Calculated properties

1. La3Au4Al7 (C2/m): DFT-r2SCAN cell volume per atom 20.7 Å³/atom
2. Sc(C<sub>2</sub>H<sub>3</sub>O<sub>3</sub>N<sub>2</sub>)(OH)F (Cc, #9): DFT-HSE06 (remark: without LO-TO splitting) highest-frequency Γ mode without LO–TO splitting 3656 cm-1
3. Rb<sub>2</sub>K<sub>3</sub>InPb<sub>8</sub> (R-3m, #166): DFT-r2SCAN electron occupation of the 4p subshell per rubidium atom 6.0, centroid of the occupied Rb 4p PDOS (E<sub>VBM</sub> = 0) -12.77 eV, electron occupation of the 3p subshell per potassium atom 6.0, centroid of the occupied K 3p PDOS (E<sub>VBM</sub> = 0) -15.82 eV, electron occupation of the 5s subshell per indium atom 1.2, centroid of the occupied In 5s PDOS (E<sub>VBM</sub> = 0) -5.40 eV
4. Be<sub>15</sub>In<sub>2</sub>Ge<sub>15</sub>N<sub>32</sub> (P1, #1): r²SCANh theoretical band gap 4.25 eV
5. Cs<sub>2</sub>ZrSe<sub>3</sub> (Cmcm, #63): DFT-HSE06 theoretical band gap 2.14 eV
6. Mg3Pb5S8 (Amm2), neutral S vacancy (site 6 of 6), 32-atom cell: DFT-HSE06 theoretical widest gap in the density of states around E<sub>F</sub> 0.870 eV, theoretical energy of the lowest unoccupied state relative to the highest occupied state 0.870 eV
7. rhombohedral RbLi2PBr6 (R-3): optB88-vdW lowest optical phonon frequency at Γ (imaginary shown as negative) 49.67 cm-1
8. Mo<sub>3</sub>Al<sub>8</sub> (C2/m, #12), isolated Mn solute atom: DFT-r2SCAN (remark: it replaces Mo) enthalpy of solution at saturation 0.38 eV, change in volume on solute incorporation -2.4 Å³ per solute atom, impurity magnetic moment 2.5 Bohr magnetons
9. Ba2LuO4 (I4/mmm): r²SCAN, with independent particles optical constant k of the film at 248 nm 0.05, 248 nm refractive index (RI) of the film 2.24
10. CaMg5P4 (P-3m1): DFT-r2SCAN square root of the per-axis mean-square displacement (MSD) of Ca at 0 K 0.052 Å, square root of the per-axis mean-square displacement (MSD) of Mg at 0 K 0.060 Å, square root of the per-axis mean-square displacement (MSD) of P at 0 K 0.051 Å
11. Ba<sub>4</sub>Pt<sub>3</sub>O<sub>9</sub> (P1, #1): r²SCAN0 total magnetic moment per atom 0.00 Bohr magnetons per atom
12. AuSeO<sub>3</sub> (P-1, #2): r²SCAN+rVV10 shifted to the HSE06 gap principal refractive index at 589 nm (32° from b) 2.09, real part of the refractive index at 589 nm with the electric field 44° off the a axis 2.37, principal refractive index at 589 nm (axis inclined 51° to c) 2.63